| formula | space group | case | theory | remark | conduction-band effective mass [m0] |
|---|---|---|---|---|---|
| Li4MoBr6F | F-43m, cubic | - | r2SCAN+U+rVV10 | - | 0.80 |
| ordered W0.5Mo0.5O3 | - | 2D slab, biaxially strained in plane by +1.6% | LDA+SOC | - | 0.71 |
| Rb2PtH6 | Fm-3m | - | r²SCAN | - | 0.69 |
| Tl3AgMn2Cl8 | P-3m1, trigonal | - | r2SCAN+U+rVV10 | - | 1.30 |
| RbTlFeBr4 | P21, monoclinic | - | r2SCAN+U+rVV10 | - | 22.00 |
| laurionite-type barium hydroxide iodide | - | - | r2SCAN+rVV10 | - | 0.60 |
| Sr3SSe2 | Immm | - | r²SCAN | doubtful | 0.40 |
| C22H28CuN2O10 | P-1 | - | r2SCAN+rVV10 | - | 29.00 |